1. CoRuZrSi2 (F222): PET-OMat-S (machine-learned potential) volume of the conventional unit cell 881.1 Å³, number of atoms in the cell 60
2. In₃AlS₆ (Cm, monoclinic): HSE06 volume of the unit cell 585.7 Å³, number of formula units Z 2
3. orthorhombic platinum silicide: PET-OMAD-S (machine-learned potential) unit cell volume (Z = 4) 118.9 Å³
4. La2PdIn2 (C2/m): r2SCAN+SOC volume of the conventional unit cell 580.4 Å³, number of atoms in the cell 20
5. Rb2Fe2ZnO4 (C2/c): PBE+U cell volume 600.1 Å³, number of atoms in the cell 36, volume per atom 16.67 Å³
6. TiSi3O8 (P3): PBEsol unit cell volume 210.8 Å³, number of formula units Z 1
7. rhodium: PBEsol conventional cell volume 54.14 Å³, number of atoms in the cell 4, volume per atom 13.53 Å³
8. V₅TaN₁₀ (Cm, monoclinic): r2SCAN unit cell volume (Z = 2) 351.6 Å³
9. SnBaTe (P-6m2, hexagonal): PBEsol volume of the unit cell 102.6 Å³, number of formula units Z 1
10. NbAg₂CsBr₈ (P-1, triclinic): r2SCAN+rVV10 unit-cell volume 399.5 Å³, number of formula units Z 1
11. ordered TaCo₂Ga₀.₇₅Al₀.₂₅ (Pm-3m, cubic): r2SCAN unit cell volume (16 atoms) 206.9 Å³
12. CaLiP (P6₃/mmc, hexagonal): LDA cell volume V 108.7 Å³, number of atoms in the cell 6
13. SnPdY₂ (Amm2, orthorhombic): r2SCAN volume of the unit cell (8 atoms) 201.3 Å³
14. Tl₂ScInSe₄ (P2/m, monoclinic): r2SCAN conventional cell volume 215.1 Å³, number of atoms in the cell 8
15. SnHg₂GeAs₄ (I-4, tetragonal): r2SCAN+D3(BJ)-ATM volume of the conventional unit cell 425.6 Å³, number of formula units Z 2
16. ordered Ta₀.₅Nb₀.₅C (P-6m2, hexagonal): PBEsol unit cell volume 51.58 Å³, number of atoms in the cell 4, volume per atom 12.90 Å³